Computed values

Formula	Space group	System	Functional	Calculated energy gap [eV]
bismuth iron selenide BiFeSe	P2$_1$/c, #14	-	hybrid DFT (HSE06)	0.00
Ga$_2$AlIn$_3$P$_3$Sb$_3$	P31m, #157	P31m ordering, 33% unlike pairs	DFT (PBEsol)	0.00